[HSE06 with spin–orbit coupling] Cs₃(B₁₂H₁₂)Cl in R3̄m, #166, n-type conduction: maximum power factor per unit relaxation time (PF/τ) for Seebeck magnitudes ≥ 100 μV/K at 300 K = 2.7 ×10¹⁰ W/(m K² s), maximum power factor per unit relaxation time (PF/τ) for Seebeck magnitudes ≥ 100 μV/K at 600 K = 12 ×10¹⁰ W/(m K² s), maximum power factor per unit relaxation time (PF/τ) for Seebeck magnitudes ≥ 100 μV/K at 900 K = 30 ×10¹⁰ W/(m K² s)